Calculated properties

YAuAgIn(110) surface (space group F4̄3m, cubic), 9.7 Å film by r2SCAN => γ_surf 1.04 J m⁻²
TaCuAl(211) surface (space group Amm2, orthorhombic) by r2SCAN => γ_surf 2.49 J m⁻²
Cs₂Au₃Bi₅(100) surface (space group Ibam, orthorhombic) by r²SCAN+rVV10 => γ_surf 0.43 J m⁻²
OsBr₄ (osmium tetrabromide) (space group Pbca, orthorhombic), (011) surface, terminated by Br over Br, OsBr₃ and OsBr₃ by r²SCAN+rVV10 => γ_surf 0.17 J m⁻²